Simulation summary

We ran r2SCAN on Ta2NiSi2 (C2/m) and found that its total magnetic moment is 0.00 μB per formula unit.
We ran r2SCAN on YZrSb (I4/mmm) (remark: the magnetic order is undecided) and found that its total magnetic moment is 0.38 μB/formula unit.